First-principles data

Hf2TiSnS8 (space group C2/m); r2SCAN+D3(BJ); average spacing between adjacent layers: 5.878 Å
Mo2S2SeTe (space group Cm); HSE06+D3; average spacing between adjacent layers: 6.679 Å